Simulation summary

1. Hf5RhRu4 (P4/mmm): MACE-MPA-0 (machine-learned potential) cell volume V 171.5 Å³, number of atoms in the cell 10, volume per atom 17.15 Å³
2. ordered Ta0.5Nb0.5B2 (P6/mmm): r2SCAN meta-GGA volume of the unit cell 55.08 Å³, number of atoms in the cell 6, volume per atom 9.180 Å³